Task: estimate the PET-OMAD-S (machine-learned potential) result for C7 Ge5 Hf1 Si1 (Cm, no. 8).
Answer: shear sound speed (polycrystalline) 3.969 km s⁻¹ and θD from the mean sound velocity 570.2 K

Q: What does r²SCAN give for Al1 Au8 Sc2 (Immm, no. 71)?
A: The DOS at EF with SOC is 0.28 per eV per atom.